With PBEsol+DMFT, we obtain for orthorhombic CaMo2O5 in Pmmn, orthorhombic a coefficient of the T-linear term in the electronic heat capacity of 10.832 mJ/(mol K²).
With r2SCAN+U, we obtain for La4Ni3O8 in I4/mmm a vibrational entropy S_vib at T = 50 K of 28 J/(mol K), a vibrational entropy S_vib at T = 100 K of 104 J/(mol K), a vibrational entropy S_vib at T = 200 K of 255 J/(mol K), a vibrational entropy S_vib at T = 298 K of 375 J/(mol K), a vibrational entropy S_vib at T = 600 K of 614 J/(mol K) and a vibrational entropy S_vib at T = 1000 K of 801 J/(mol K).
With r2SCAN+rVV10, we obtain for amorphous silicon oxynitride (SiO0.898N0.735) (remark: a learned potential made the glass) a vibrational entropy at 300 K of 1.38 k_B per atom and a vibrational zero-point energy of 108 meV/atom.
Calculations on Ir2NiSn in P4/mmm with PBEsol+DMFT yield a coefficient of the T-linear term in the electronic heat capacity of 9.232 mJ/(mol K²).
Calculations on La3Rh7P4 in C2/m with DFT (r2SCAN) yield an E_hull of 102 meV/atom, a cohesive energy of the solid of 5.59 eV atom⁻¹, a density of states at the Fermi level of 0.64 per eV per atom, a Sommerfeld constant without mass enhancement of 21.3 mJ/(mol K²) and a density ρ of 8.75 g/cm3.
With DFT (r2SCAN), we obtain for orthorhombic W2CoRh5 in Amm2, orthorhombic an E_hull of 23 meV/atom, a cohesive energy of the solid of 6.20 eV atom⁻¹, a density of states at the Fermi level of 0.48 per eV per atom, a Sommerfeld constant without mass enhancement of 9.04 mJ/(mol K²), a density ρ of 14.22 g/cm3 and a formation energy with SOC of -0.209 eV atom⁻¹.
With DFT (r2SCAN), we obtain for orthorhombic MoAlB4 in Immm, orthorhombic an E_hull of 43 meV/atom, a cohesive energy of the solid of 5.88 eV atom⁻¹, a density of states at the Fermi level of 0.27 per eV per atom, a Sommerfeld constant without mass enhancement of 3.84 mJ/(mol K²) and a density ρ of 5.38 g/cm3.
Calculations on rhombohedral Cu3Zn(OH)6Cl2 in R-3m, rhombohedral with DFT (r2SCAN) yield a vibrational entropy S_vib at T = 50 K of 25 J/(mol K), a vibrational entropy S_vib at T = 100 K of 86 J/(mol K), a vibrational entropy S_vib at T = 200 K of 207 J/(mol K), a vibrational entropy S_vib at T = 298 K of 308 J/(mol K), a vibrational entropy S_vib at T = 600 K of 533 J/(mol K) and a vibrational entropy S_vib at T = 1000 K of 724 J/(mol K).